formula & space group & method & remark & electron effective mass [m_e] \\
\hline
intermetallic CsNaTlBi & R3m, rhombohedral & PBEsol & doubtful: the gap is so narrow that the bands may be inverted & 0.26 \\
Tl$_{2}$MnBr$_{4}$ (thallium manganese bromide) & P2$_{1}$/m, monoclinic & r2SCAN+U+rVV10 & - & 0.58 \\